ordered Ge0.25Si0.75 (P-4m2), +0.75% (001) biaxial strain
functional: r²SCAN
frequency of the lowest Γ-point optical mode (negative values denote imaginary frequencies): 132.5 1/cm
κ_ph(300 K) perpendicular to the c axis: 90.87 W/m·K
mean κ_lat of the monoisotopic crystal at T = 300 K: 94.57 W/m·K
lab value: Ge0.25Si0.75 (alloy, amorphous): thermal conductivity = 0.76 W/(m K) (298 K, cross-plane, sputtered film)

Cl4Fe (Cmmm), neutral iron-on-chlorine antisite (1-fold site), 30-atom supercell
functional: rVV10
calculated gap between the highest occupied and lowest unoccupied levels: 0.000 eV

Br3CsK2 (Immm), under 4 GPa
functional: PBEsol
frequency of the lowest Γ-point optical mode (negative values denote imaginary frequencies): 29.57 1/cm
mean electronic dielectric constant ε_∞: 2.922
static refractive index n(0) averaged over directions: 1.709

BaMg2O7Si2 (C2/c)
functional: HSE06
calculated direct gap E_g^dir: 6.57 eV

CsCuF6Zn (P312)
functional: r2SCAN shifted to the HSE06 gap
E_onset (direct absorption, α = 1/μm): 3.80 eV
calculated excess of the optical onset over the energy gap: 0.02 eV
E_onset (direct absorption, α = 10/μm): 3.89 eV
direct absorption coefficient at 589 nm: 0.00 per μm
ideal PCE at 0.5 μm absorber thickness (direct transitions only): 0.3 %

Ag2Ba2Te3 (C2/m)
functional: r²SCAN
crystallographic density D_x: 6.11 g/cc
decomposition energy (negative if stable): 33 meV per atom
cohesion energy: 3.61 eV/atom

CNNaO (R3m)
functional: HSE06
calculated direct gap E_g^dir: 6.14 eV

In2Se (R-3m), in the unit cell of In2S
functional: PBEsol
frequency of the lowest Γ-point optical mode (negative values denote imaginary frequencies): 55.90 1/cm

AsLa4PSe2 (P2/m)
functional: r2SCAN+rVV10
La 5d orbital occupancy per atom: 2.0
La 4f orbital occupancy per atom: 0.2
barycentre of the filled part of the La 4f band referenced to the Fermi energy: -2.37 eV
As 4s orbital occupancy per atom: 1.4
barycentre of the filled part of the As 4s band referenced to the Fermi energy: -10.56 eV
As 4p orbital occupancy per atom: 3.7

Ba2Pt6AsP (R-3m)
functional: r²SCAN
density of states at the Fermi energy including spin-orbit interaction: 0.43 per eV per atom

CaLaGa3OS6 (P21)
functional: r²SCAN
remark: signs depend on the cell's orientation
electro-optical coefficient r41: -1.12 pm/V
electro-optical coefficient r63: -0.96 pm/V
electro-optical coefficient r52: -0.96 pm/V
electro-optical coefficient r32: -0.84 pm/V
electro-optical coefficient r22: -0.39 pm/V
electro-optical coefficient r12: -0.36 pm/V

AgAu10Sr (Pmmm)
functional: r²SCAN
reflectivity at 450 nm: 50 %
reflectivity at 550 nm: 57 %
reflectivity at 633 nm: 58 %
reflectivity at 650 nm: 57 %

Bi2BrO4Tm (P4/mmm), electron transport
functional: HSE06
S (300 K, doping 1e+18 cm⁻³): -326 μV K⁻¹
S (300 K, doping 1e+19 cm⁻³): -146 μV K⁻¹
S (300 K, doping 1e+20 cm⁻³): -40 μV K⁻¹

Ba5O10Ru2 (P63/mmc), O 1s core level
functional: HSE06
electron binding energy with the valence band edge E_v taken as zero: 526.82 eV

N4Y5 (R-3m)
functional: rev-vdW-DF2
remark: doubtful: it includes the strain energy of another functional's geometry
heat of formation: -1.72 eV/atom

a-Al2O3/crystalline HfYN2 interface
functional: r²SCAN
remark: a learned potential made the glass; this method failed its lab check
WF_eff: 3.160 eV

BaPtSe6Te (P312)
functional: MS2
remark: doubtful: it includes the strain energy of another functional's geometry
heat of formation: -0.44 eV/atom

NaCdSe (P-1)
functional: r2SCAN+rVV10
effective mass of electrons at an angle of 28° to [1−10]: 0.34 m_e
effective mass of electrons at an angle of 18° to [11−1]: 0.40 m_e
effective mass of electrons at an angle of 11° to [011]: 0.64 m_e

BaMg3N4Ti (Cm), T/K = 300
functional: r²SCAN
phonon frequency at 50% of cumulative κ_lat (grain size 100 nm): 146 1/cm
phonon frequency at 90% of cumulative κ_lat (grain size 100 nm): 343 1/cm

CoHg4Y5 (P4/mmm)
functional: PET-OMat-S (machine-learned potential)
average volume per atom: 24.5 Å3/atom

Ir5V (P4/mmm)
functional: HSE06
heat of formation: -0.21 eV/atom

B6Fe5 (Cmmm)
functional: r²SCAN
CIELAB lightness L*: 75
redness (a*): 0.00
yellowness (b*): 2
metric chroma C*_ab: 2

ZrSe2 on WTeS
functional: r2SCAN+rVV10 with HSE06 band edges
conduction-band offset (ZrSe2 minus WTeS): -0.514 eV

AgCuLa2 (Pmn21)
functional: r²SCAN
imaginary part of the interband dielectric function at 3 eV: 6.5
imaginary part of the interband dielectric function at 5 eV: 4.2

LuNiO3 (Imma), (100) surface, ending in half a plane of O over LuNiO
functional: r²SCAN
direction-averaged surface stress (tensile positive): 2.6 N/m

S4Sb3 (R-3m)
functional: HSE06
N(E) within ~0.2 eV of E_F: 0.337 states/eV per atom

PdPt2Se4 (Fd-3m)
functional: r²SCAN
G: 29.4 GPa
Young's modulus: 80.7 GPa
Poisson's ratio ν: 0.37
crystallographic density D_x: 9.18 g/cc
bulk modulus (K): 105 GPa
elastic anisotropy (universal index): 0.05

AsHgRbSe3 (P21/m)
functional: r2SCAN+rVV10
EFG tensor eigenvalue V_zz for Rb: -2.29 ×10²¹ V/m²
EFG asymmetry (Rb): 0.73
Rb NQCC (absolute value): 7.40 MHz
highest ν_NQR(Rb): 4.01 MHz
EFG tensor eigenvalue V_zz for As: -12.2 ×10²¹ V/m²
EFG asymmetry (As): 0.20

LaNi2O4 (C2/c)
functional: r2SCAN+U
effective valence band density of states (300 K): 1.8e+20 per cm³
valence-band separation E_v1 − E_v2 within the VBM spin channel: 0.08 eV
energy offset to the valence-band maximum of the other spin channel: 0.62 eV

Np6PuO12 (R-3)
functional: r²SCAN
size of the spin moment per plutonium atom with spin-orbit interaction included: 3.93 Bohr magnetons
net μ_spin (SOC): 19.25 μB per formula unit

beta-HPd
functional: revTPSS
heat of formation: 0.00 eV/atom

Ag2CoNi3 (P3m1)
functional: N12
N(E) within ~0.2 eV of E_F: 1.130 states/eV per atom
degree of spin polarisation around E_F: -69.94 %
highest spin magnetic moment among all atomic sites: 1.681 Bohr magnetons